DFT results

compound	functional	remark	hole barrier [eV]
Sb3La on amorphous HfO2	r2SCAN with HSE06 band edges	a learned potential made the glass; doubtful	4.118